Simulation summary

ErLaO3 (No. 62) | r2SCAN | r2SCAN-BTE phonon thermal conductivity at 300 K, maximised over all directions 2.29 W/m·K
cristobalite-type boron arsenate, temperature: 300 | r2SCAN | r2SCAN-BTE phonon thermal conductivity at 300 K, maximised over all directions 43.72 W/m·K | directionally averaged lattice thermal conductivity κ_l at 300 K for a monoisotopic composition (Peierls–Boltzmann equation, r2SCAN) 41.40 W/m·K | four-phonon contribution to the total scattering rate of heat-carrying phonons at 300 K (BTE, r2SCAN) 12.5 % | phonon mean free path at 50% cumulative lattice thermal conductivity at 300 K (BTE, r2SCAN) 78.1 nm | κ_lat along the a axis at 300 K from the phonon Boltzmann equation in r2SCAN 43.72 W/m·K | lattice thermal conductivity along the b axis at 300 K (BTE, r2SCAN) 43.72 W/m·K
wurtzite-stannite HgCu2SiS4 | r2SCAN | r2SCAN-BTE phonon thermal conductivity at 300 K, maximised over all directions 1.70 W/m·K | directionally averaged lattice thermal conductivity κ_l at 300 K for a monoisotopic composition (Peierls–Boltzmann equation, r2SCAN) 1.48 W/m·K | four-phonon contribution to the total scattering rate of heat-carrying phonons at 300 K (BTE, r2SCAN) 22.3 % | phonon mean free path at 50% cumulative lattice thermal conductivity at 300 K (BTE, r2SCAN) 90.7 nm | κ_lat along the a axis at 300 K from the phonon Boltzmann equation in r2SCAN 1.70 W/m·K | lattice thermal conductivity along the b axis at 300 K (BTE, r2SCAN) 1.18 W/m·K
zircon-type tantalum borate, temperature: 300 | r2SCAN | r2SCAN-BTE phonon thermal conductivity at 300 K, maximised over all directions 52.00 W/m·K | directionally averaged lattice thermal conductivity κ_l at 300 K for a monoisotopic composition (Peierls–Boltzmann equation, r2SCAN) 46.25 W/m·K | four-phonon contribution to the total scattering rate of heat-carrying phonons at 300 K (BTE, r2SCAN) 2.3 % | phonon mean free path at 50% cumulative lattice thermal conductivity at 300 K (BTE, r2SCAN) 189.0 nm | κ_lat along the a axis at 300 K from the phonon Boltzmann equation in r2SCAN 43.14 W/m·K | lattice thermal conductivity along the b axis at 300 K (BTE, r2SCAN) 43.14 W/m·K